{"compound": "Au2 Ca3 Zn3", "space_group": "Cmcm", "method": "r²SCAN", "density of states at the Fermi level with spin-orbit coupling [per eV per atom]": 0.53}
{"compound": "CH3O7PrS", "space_group": "P43", "method": "r2SCAN+rVV10", "B/G ratio": 1.87, "speed of longitudinal sound waves [km/s]": 4.69, "speed of sound (transverse waves) [km/s]": 2.62, "average elastic wave velocity v_m [km/s]": 2.92, "Debye temp. [K]": 395, "κ_ph,min [W/(m K)]": 1.1}